Within hybrid DFT (HSE06), a H interstitial defect (H$_{\mathrm{i}}$) in germanium monoxide in Pca2$_1$ is found to have a transition level above valence band (+1/-1) of 1.32 eV and a transition level below conduction band (+1/-1) of 1.39 eV.
Within G0W0+BSE, NaLiGeTeO$_6$ in R3 (biaxial ε$_∥$ = +1%, (0001) plane) is found to have a binding energy of the lowest direct exciton of 1.197 eV, an energy of the lowest bright exciton of 5.490 eV and a refractive index at 589 nm with excitons of 1.808.
C$_2$H$_6$N$_2$S in P$\bar{1}$ was studied in r2SCAN+rVV10 shifted to the HSE06 gap, where its refractive index at long wavelengths equals 1.76, its electronic permittivity equals 3.10, its refractive index at 589 nm equals 1.80, its birefringence at long wavelengths equals 0.163, its birefringence at 589 nm equals 0.180 and its Abbe number equals 29.
A Sn interstitial (Sn$_{\mathrm{i}}$) in 1T-tin diselenide in P$\bar{3}$m1 was studied in hybrid DFT (HSE06) (remark: further charges may be stable), where its transition level above valence band (+4/+2) equals 0.57 eV, its transition level below conduction band (+4/+2) equals 0.73 eV, its transition level above valence band (+2/+1) equals 1.22 eV, its transition level below conduction band (+2/+1) equals 0.08 eV, its transition level above valence band (+1/0) equals 1.28 eV and its transition level below conduction band (+1/0) equals 0.02 eV.
TlAg2PbF8 in P2/m was studied in DFT (r2SCAN), where its mean spins with what they induce (Ag) equals 0.50 μB.
Within r2SCAN+rVV10, C10H4ClNO2S2 in Pnma is found to have an energy above hull of 330 meV/atom, a cohesive energy of 5.31 eV/atom and a density of 1.91 g/cm³.
Within r2SCAN+rVV10 with HSE06 band edges, the TeO$_2$(101)/SrNiF$_6$(11$\bar{2}$0) interface is found to have a valence offset (film less substrate) of 2.51 eV and a conduction offset (film less substrate) of 2.80 eV.
Within r2SCAN+rVV10, the (010) surface of Ag3SbSe2S2 in Pmn21 is found to have a surface energy of 0.3 J/m2.
Hf$_2$Fe$_2$Cu in C2/c was studied in r2SCAN+rVV10, where its density of states within about 0.4 eV of the Fermi level equals 0.933 states/eV per atom.
Within r2SCAN+rVV10, CoSi$_2$(110) deposited on Cu$_3$TaS$_4$(110) is found to have a shortest distance across of 2.27 Å and an interface dipole of 0.80 eV.
Within DFT (r2SCAN), Ni$_{14}$CuSn in Amm2 is found to have a mean Bader charge (Ni) of -0.04 e, a mean Bader charge (Cu) of -0.04 e and a mean Bader charge (Sn) of 0.55 e.
zincblende magnesium selenide in F$\bar{4}$3m was studied in r2SCAN+rVV10 and r2SCAN, where its mean longitudinal polar phonon equals 43 meV.